DFT results

Within r2SCAN meta-GGA, SnZn2Zr2 (#65) is found to have a product of resistivity and electron mean free path along the least favourable axis of 26.2 ×10⁻¹⁶ Ω m². Within r²SCAN with spin–orbit coupling, Cu2HfSe3 (C2/m) (remark: The undoped crystal's own electrons and holes change the coefficient by 10 μV/K or more up to 10¹⁸ per cm³ at 600 K and up to 10¹⁹ at 900 K, and the second set's often at heavier doping and lower temperature too. Those values, of which some even have their sign reversed, hang on the gap, and on giving electrons and holes the same relaxation time. r2SCAN usually makes a gap too narrow) is found to have an intrinsic S at T = 600 K (DOS scattering model) of -356 μV/K and an intrinsic S at T = 900 K (DOS scattering model) of -320 μV/K. AlInP2 (#115) (biaxially strained by -1.5% in the (100) plane) was studied in DFT (PBEsol), where its lowest optical-branch frequency at the BZ center (negative for an imaginary mode) equals 57.61 cm⁻¹. An antimony substitutional on silicon (Sb_Si) (next to 3 Fe, 1 Si and 5 Ti) in Ti2FeSi2 (#12) (site fraction 1/12) was studied in DFT (PBEsol) (remark: doubtful: the average over energy may be far from the value at the Fermi level itself, and can even change the other way), where its density of states N(E) averaged over approximately EF ± 0.4 eV equals 0.677 states/eV per atom. RuMgCa4 (#15) was studied in r2SCAN meta-GGA, where its n(Ru 4d) per atom summed over filled states equals 8.1 and its occupied Ru 4d band centre relative to EF equals -1.52 eV. Within DFT (PBEsol), CuRh8 (#139) is found to have a formation enthalpy of 0.1 eV per atom. Within r2SCAN meta-GGA, NZP-type CaZr4P6O24 is found to have a highest polar LO phonon frequency of 1252 cm⁻¹. the (113) Bi2SnIn2 surface (#12) (top layer In (out of InBi), then Bi (out of InBi) and In) was studied in r²SCAN+rVV10, where its isotropic surface stress f (tensile positive) equals 0.5 N/m. ScAg2YS4 (#10) was studied in r²SCAN shifted to the HSE06 gap, where its refractive index n for 589 nm light polarised almost normal to the a–b plane equals 2.72, its index of refraction at 3° to the a-axis for a wavelength of 589 nm equals 2.80 and its refractive index along the b axis at 589 nm equals 2.86. Within r²SCAN+rVV10 with HSE06 band edges, MoSi2N4/SnS2 bilayer is found to have a conduction band offset ΔEc (positive if lower in SnS2) of 1.348 eV. Within r2SCAN meta-GGA, GaY5SiS3 (#8) is found to have a magnetic moment of 0.0 μB/atom. Within r²SCAN+U+rVV10, (NH4)2VOF4 (Pna21) is found to have a magnitude of CQ(O) of 0.692 MHz and a highest-frequency O NQR line of 0.201 MHz. Al6CuPt (#187) was studied in r2SCAN meta-GGA, where its theoretical density equals 5.614 g/cm^3, its avg. NN distance rNN equals 2.489 Å, its a equals 4.338 Å, its cell parameter along the c axis equals 7.634 Å and its mean distance between the platinum site and the 11 closest atoms equals 2.703 Å. Within r²SCAN with HSE06 band edges, a magnesium substitutional on copper (Mg_Cu) in TiCu2Te3 (#12) (on the 4i (0.05, 0, 0.15) site) is found to have an E(1+/0) - E_VBM of 0.28 eV and an E_CBM - E(1+/0) of 0.12 eV. The (010) surface of Cd4TeSe3 (Pmm2) (ending in CdSe over CdTe, from the bulk band edges) was studied in r²SCAN+rVV10, where its E_vac − E_CBM equals 4.8 eV. Pt4TeS3 (#6) was studied in r2SCAN meta-GGA, where its density of states N(E) averaged over approximately EF ± 0.2 eV equals 0.431 states/eV per atom. Cu8O7 (#8) was studied in r2SCAN meta-GGA, where its G equals 22.5 GPa, its Young's modulus (Y) equals 63.7 GPa, its Poisson's ratio σ equals 0.42, its theoretical density equals 6.16 g/cm^3, its bulk modulus −V(∂P/∂V) equals 119 GPa and its AU equals 10. Hf3Si2GeN8 (Cm) (at 10 GPa) was studied in DD-r²SCANH, where its calculated Eg^dir equals 2.054 eV. Within HSE06 hybrid DFT, Zn4SSe3 (P3m1) (at 6 GPa) is found to have a volume change of -7.540 %. Within LMBJ, GaY3O6 (#36) (biaxially strained by +2% in the (001) plane) is found to have a CBM effective mass of 0.63 m₀. NdCl3O12 (#176) was studied in r2SCAN meta-GGA, where its formation enthalpy equals -0.6 eV per atom. Within r²SCAN+rVV10, NbCs2IBr5 (#107) is found to have an electron effective mass in the ab plane of 1.7 m₀ and a c-axis electron effective mass of 3.4 m₀. Ga2O3(01-12) (R-3c) with a SnNb2O6(100) (C2/c) overlayer was studied in r²SCAN+rVV10 with HSE06 band edges, where its valence band offset ΔEv (positive if lower in Ga2O3) equals 2.32 eV and its conduction band offset ΔEc (positive if lower in Ga2O3) equals 0.16 eV. Within r²SCAN with HSE06 band edges, Zr on Y's site in YCuS2 (Pnma) is found to have an unpaired electron count at charge +1 of 0.00, an unpaired electron count at charge 0 of 1 and an unpaired electron count at charge -1 of 2. Within r²SCAN+D3(BJ), Bi2Ti6P (#189) is found to have an average volume per atom of 18 Å^3/atom. the (11-20) La3N2S surface (#164) (film 9.5 angstroms in thickness) was studied in SevenNet-0 (machine-learned potential), where its γ_surf equals 0.7 J m⁻². Holes in BaCaC2O6 (#150) was studied in r²SCAN with spin–orbit coupling, where its Seebeck coefficient at 900 K and a carrier concentration of 1e+18 cm⁻³ equals 780 μV/K, its Seebeck coefficient at 900 K and a carrier concentration of 1e+19 cm⁻³ equals 582 μV/K, its Seebeck coefficient at 900 K and a carrier concentration of 1e+20 cm⁻³ equals 383 μV/K and its Seebeck coefficient at 900 K and a carrier concentration of 1e+21 cm⁻³ equals 182 μV/K. Al2PtV (#123) was studied in r2SCAN meta-GGA, where its Re(ε) at 633 nm equals 2.1 and its imaginary part of the dielectric constant at a wavelength of 633 nm equals 13. Within DFT (PBEsol), Zn2Pd9W (#123) is found to have a formation enthalpy of -0.3 eV per atom. Ge2Bi2Te5 (P1) (P1 order with 56% unlike pairs) was studied in HSE06 hybrid DFT, where its average volume per atom equals 33 Å^3/atom. AlZn2CaSi (#119) was studied in AM05, where its density of states N(E) averaged over approximately EF ± 0.4 eV equals 0.233 states/eV per atom. An indium substitutional on lanthanum (In_La) in amorphous La2O3 (mean across sites) was studied in HSE06 hybrid DFT (remark: this method missed its lab check; a learned potential made the glass; only 1 of 5 sites gave a value), where its vertical level position in the gap measured from EV, charge change 0 to +1 equals -0.28 eV, its Ec − E_vert(0→+1) equals 4.91 eV, its vertical level position in the gap measured from EV, charge change 0 to -1 equals 4.69 eV and its Ec − E_vert(0→-1) equals 0.12 eV.